Computed values

Q: What does r2SCAN give for Fe3NiSb4 (iron nickel antimonide) [P2/m, monoclinic]?
A: The C46 is 3.7 GPa.

Task: estimate the r2SCAN result for SrIn2SnO6 (strontium indium tin oxide) [R-3, rhombohedral].
Answer: C11 240 GPa, C12 90.1 GPa, C13 40.3 GPa, C33 120 GPa, C44 30.9 GPa and C14 1.1 GPa

Task: estimate the r2SCAN result for MgCd2S3 (magnesium cadmium sulfide) [Cmc21, orthorhombic].
Answer: C11 85.7 GPa, C12 50.6 GPa, C13 43.6 GPa, C22 85.7 GPa, C23 43.9 GPa and C33 92.8 GPa

Task: estimate the r2SCAN result for TbCu2Si2 (terbium copper silicide) [I4/mmm, tetragonal].
Answer: C11 228 GPa, C12 57.6 GPa, C13 87.4 GPa, C33 217 GPa, C44 96.4 GPa and C66 70.1 GPa

Task: estimate the r2SCAN result for Ti4CuSi4 (titanium copper silicide) [C2/m, monoclinic].
Answer: C46 -2.3 GPa

Task: estimate the r2SCAN result for Ca3Ru2Ge4 (calcium ruthenium germanide) [C2/m, monoclinic].
Answer: C44 32.4 GPa, C55 45.6 GPa, C66 48.6 GPa, C15 12.7 GPa, C25 -11.4 GPa and C35 -19.1 GPa

Q: What does r²SCAN+U give for Ca2Mn2Si4O11(OH)4·2H2O [C2, monoclinic]?
A: The C44 is 40.9 GPa, the C55 is 55.5 GPa, the C66 is 39.8 GPa, the C15 is -24.4 GPa, the C25 is -10.7 GPa and the C35 is -14.2 GPa.

Task: estimate the r2SCAN result for Sr2PdAuN (strontium palladium gold nitride) [P4/mmm, tetragonal].
Answer: C11 111 GPa, C12 26.4 GPa, C13 44.8 GPa, C33 172 GPa, C44 24.0 GPa and C66 26.4 GPa

Task: estimate the r2SCAN result for Mg2HgZnS4 (magnesium mercury zinc sulfide) [I-42m, tetragonal].
Answer: C11 82.0 GPa, C12 56.2 GPa, C13 54.5 GPa, C33 77.1 GPa, C44 31.6 GPa and C66 33.3 GPa

Q: What does r2SCAN give for AgPdF6 (silver palladium fluoride) [P-1, triclinic]?
A: The C45 is 2.7 GPa, the C46 is -5.3 GPa and the C56 is 8.4 GPa.

Task: estimate the r2SCAN result for LaAuZn3 [Cmcm].
Answer: C11 107 GPa, C12 72.4 GPa, C13 80.7 GPa, C22 107 GPa, C23 71.1 GPa and C33 100 GPa

Q: What does r2SCAN give for Ba2InSn2 [C2/m]?
A: The C44 is 22.9 GPa, the C55 is 19.7 GPa, the C66 is 16.9 GPa, the C15 is -1.4 GPa, the C25 is 2.5 GPa and the C35 is -1.1 GPa.

Q: What does r²SCAN+U give for MgNiP2O7 [P-1]?
A: The C44 is 52.3 GPa, the C55 is 49.8 GPa, the C66 is 60.7 GPa, the C14 is -0.6 GPa, the C15 is 26.1 GPa and the C16 is 7.4 GPa.

Task: estimate the r2SCAN result for the Ti-Mo-Co compound Ti2MoCo [Fm-3m, cubic].
Answer: C11 317 GPa, C12 98.8 GPa and C44 58.4 GPa

Q: What does r²SCAN+rVV10 give for Ba6 Bi2 P1 Sb1 [P21/c, monoclinic]?
A: The C11 is 34.2 GPa, the C12 is 23.1 GPa, the C13 is 18.2 GPa, the C22 is 52.5 GPa, the C23 is 17.8 GPa and the C33 is 32.5 GPa.

Q: What does r2SCAN give for olshanskyite (Ca2[B3O3(OH)6](OH)·3H2O)?
A: The C45 is 0.8 GPa, the C46 is -2.7 GPa and the C56 is -3.4 GPa.

Task: estimate the r2SCAN result for the Gd-Au compound GdAu [Pm-3m, cubic].
Answer: C11 129 GPa, C12 69.7 GPa and C44 33.0 GPa

Q: What does r2SCAN give for the Mg-Zn-In compound Mg8ZnIn2 [Immm, orthorhombic]?
A: The C11 is 79.2 GPa, the C12 is 31.7 GPa, the C13 is 20.1 GPa, the C22 is 62.7 GPa, the C23 is 41.6 GPa and the C33 is 67.8 GPa.

Task: estimate the r2SCAN result for Pt3Si (platinum silicide) [Pnma, orthorhombic].
Answer: C11 282 GPa, C12 201 GPa, C13 182 GPa, C22 316 GPa, C23 200 GPa and C33 247 GPa

Q: What does r²SCAN+rVV10 give for Ge1 Se2 Te3 Y6 [C2/m, monoclinic]?
A: The C44 is 59.8 GPa, the C55 is 59.9 GPa, the C66 is 44.8 GPa, the C15 is -23.5 GPa, the C25 is 23.3 GPa and the C35 is 0.1 GPa.

Q: What does r²SCAN+U give for Mg2NiO3 (magnesium nickel oxide) [C2/m, monoclinic]?
A: The C44 is 122 GPa, the C55 is 122 GPa, the C66 is 128 GPa, the C15 is 7.7 GPa, the C25 is -7.9 GPa and the C35 is 0.1 GPa.

Q: What does r2SCAN give for Ge1 O4 Sn1 [Cmmm, orthorhombic]?
A: The C11 is 477 GPa, the C12 is 8.5 GPa, the C13 is 211 GPa, the C22 is 473 GPa, the C23 is 117 GPa and the C33 is 478 GPa.

Q: What does r2SCAN give for CuTaO3 (copper tantalum oxide) [R-3, rhombohedral] (remark: elastically unstable)?
A: The C11 is 236 GPa, the C12 is 140 GPa, the C13 is 45.0 GPa, the C33 is 105 GPa, the C44 is -7.3 GPa and the C14 is 8.3 GPa.

Q: What does r2SCAN give for the Tb-Rh-In compound TbRhIn5 [P4/mmm, tetragonal]?
A: The C11 is 142 GPa, the C12 is 41.6 GPa, the C13 is 54.1 GPa, the C33 is 137 GPa, the C44 is 38.3 GPa and the C66 is 34.7 GPa.